Computed values

PBEsol run on orthorhombic Mo2 Nb3 Ru1 (space group Cmmm, #65) finished: conventional cell volume (Z = 4) = 383.8 Å³
SevenNet-l3i5 (machine-learned potential) run on BiNbO4 (space group Cmc21) finished: unit cell volume (24 atoms) = 351.5 Å³, volume per atom = 14.65 Å³
vdW-DF2 run on cubic Fe2 Sn1 V1 (space group Fm-3m, #225) finished: conventional cell volume (16 atoms) = 233.4 Å³, volume per atom = 14.59 Å³
r²SCAN+rVV10 run on monoclinic Cr1 O12 Te3 (space group P2_1, #4) finished: unit cell volume (Z = 2) = 388.2 Å³
r²SCAN run on hexagonal Al2 Sc1 (space group P6_3/mmc, #194) finished: conventional cell volume (Z = 4) = 215.3 Å³, volume per atom = 17.94 Å³
LDA run on rhombohedral Al1 As5 Ga3 In2 P1 (space group R3, #146) finished: unit cell volume (hexagonal axes) = 843.1 Å³, number of atoms in the cell = 36
r²SCAN run on cubic Au3 Na1 Te4 Zr1 (space group P-43m, #215) finished: volume of the conventional unit cell (Z = 1) = 280.8 Å³, volume per atom = 31.20 Å³
r²SCAN run on tetragonal Bi1 Ga2 Mg5 (space group I4/mcm, #140) finished: conventional cell volume = 716.2 Å³, number of atoms in the cell = 32
PBEsol run on orthorhombic Mg1 Pb3 Se3 Te1 (space group Pmm2, #25) finished: volume of the unit cell = 223.0 Å³, number of formula units Z = 1
PBEsol run on rhombohedral Er2 Sb1 Se1 (space group R-3m, #166) finished: cell volume (hexagonal axes, Z = 3) = 317.7 Å³
HSE06+D3(BJ) run on beta-V2O5 (space group P21/m) finished: unit cell volume (14 atoms) = 155.8 Å³
r²SCAN+rVV10 run on tetragonal Be2 Se1 Te1 (space group I-42d, #122) finished: conventional cell volume = 313.8 Å³, number of formula units Z = 4, volume per atom = 19.61 Å³